Simulation summary

r2SCAN+rVV10 run on BaHfSe3 (P-1) finished: compression modulus = 39 GPa
HSE06 + SOC run on Zn2TeSe (P3m1), p-type conduction finished: Seebeck coefficient (1e+18 cm⁻³ doping, 900 K) = 556 μV K⁻¹, Seebeck coefficient (1e+19 cm⁻³ doping, 900 K) = 360 μV K⁻¹, Seebeck coefficient (1e+20 cm⁻³ doping, 900 K) = 182 μV K⁻¹, Seebeck coefficient (1e+21 cm⁻³ doping, 900 K) = 69 μV K⁻¹
r2SCAN+rVV10 run on Y8Ga3Te4Se (R-3m) finished: mean interband ε″ (800–2500 nm) = 21
DFT-r2SCAN run on HfZrCuSb3 (P-4m2), random alloy finished: heat of mixing = -0.2 meV per atom, symmetric Margules parameter W = -0.002 eV per shared site, ρ_calc = 8.81 g cm⁻³, (V − V_Vegard)/V_Vegard = 0.0 %